We ran r2SCAN on MnCoH3 (Pm-3m) and found that its cell volume (5 atoms) is 33.55 Å³ and its volume per atom is 6.710 Å³.